First-principles data

- C11H12Cl2 (P-1): r2SCAN+rVV10 volume per atom 10 Å3/atom
- Na2NpMoO6 (P21/c): r2SCAN+U absolute value of the spin moment μS at the Np site (SOC included) 1.21 μB, absolute value of the spin moment μS at the Mo site (SOC included) 0.99 μB, total spin magnetic moment with spin-orbit coupling 2.92 μB per formula unit